orthorhombic Y6Zn3AlGa2 (space group Immm), uniaxially strained by +2.4% along [001] by HISS → density of states within about 0.4 eV of the Fermi energy 0.459 states/eV per atom, strain-induced change in total energy 5.015 meV atom⁻¹, axial stress under uniaxial loading (tensile positive) 2.833 GPa
HfZr2B2 (space group C2/m) by optB88-vdW → density of states within about 0.4 eV of the Fermi energy 0.672 states/eV per atom
Nb5BGe3 (space group P63/mcm) by PBEsol → density of states within about 0.4 eV of the Fermi energy 0.481 states/eV per atom
tetragonal ZrIr2In (space group P4/mmm), Ta substitutional on Zr, 1/8 substitution by HSE06 → density of states within about 0.4 eV of the Fermi energy 0.262 states/eV per atom
monoclinic WPt4 (space group C2/m) by HSE06 → density of states within about 0.4 eV of the Fermi energy 0.599 states/eV per atom
TiVIr2O8 (space group Immm) by PBEsol+U → density of states within about 0.4 eV of the Fermi energy 0.377 states/eV per atom, spin polarization near the Fermi level -1.27 %, largest local spin magnetic moment μ_spin 1.119 Bohr magnetons
orthorhombic Ag2La4HgSn (space group Pmmm) by LDA → density of states within about 0.4 eV of the Fermi energy 0.893 states/eV per atom, highest zone-center phonon frequency of the computed cell 145.8 cm^-1
orthorhombic CaLa13Zr2 (space group Amm2), intermediate pair configuration by PBEsol → density of states within about 0.4 eV of the Fermi energy 1.485 states/eV per atom
tetragonal NiPtAuZn (space group P4/mmm), 1/1 SL by WC → density of states within about 0.4 eV of the Fermi energy 0.944 states/eV per atom, spin polarization near the Fermi level -11.41 %, largest local spin magnetic moment μ_spin 0.175 Bohr magnetons
Nb15Ru (space group Pm-3m), neutral Nb vacancy (site 2 of 4), 32-atom cell by PBEsol → density of states within about 0.4 eV of the Fermi energy 1.094 states/eV per atom
trigonal Hf3Zr2VN6 (space group P3m1), (0001) biaxial strain, ε = +2% by r²SCAN → density of states within about 0.4 eV of the Fermi energy 0.428 states/eV per atom, strain-induced change in total energy 16.48 meV atom⁻¹, ⟨σ_∥⟩ (tension positive) 11.11 GPa
Ba4PdCuZn2 (space group P-6m2), Mg substituting for Zn (next to 3 Pd), 1 in 8 by HSE06 → density of states within about 0.4 eV of the Fermi energy 0.736 states/eV per atom